DFT results

ErGa4 intermetallic (space group Cmmm, No. 65)
functional: DFT (r2SCAN)
ΔEf: -0.4 eV per atom

vanadium molybdenum fluoride VMoF6 (space group Fm-3m, No. 225)
functional: r²SCAN+U
ΔEf: -3.0 eV per atom

aluminum tungsten fluoride AlWF6 (space group C2/m, No. 12)
functional: r²SCAN+U
ΔEf: -3.0 eV per atom

silver cadmium gallium telluride AgCdGaTe3 (space group Cm, No. 8)
functional: HSE06+D3
ΔEf: -0.3 eV per atom

Cs2S (space group P42/mnm), no spin
functional: r²SCAN+rVV10
ΔEf: -1.1 eV per atom
experiment: Cs2S (Pnma): formation enthalpy = -359.8 kJ/mol (single crystal, 298 K)

thallium tantalum sulfide TlTaS2 (space group P63/mmc, No. 194)
functional: DFT (r2SCAN)
ΔEf: -1.0 eV per atom

Hg2Pb intermetallic (space group P6222, No. 180)
functional: DFT (r2SCAN)
ΔEf: 0.0 eV per atom

Cu4Br3Cl (space group P-43m, No. 215)
functional: PBE+SOC
remark: doubtful: it includes the strain energy of another functional's geometry
ΔEf: -0.4 eV per atom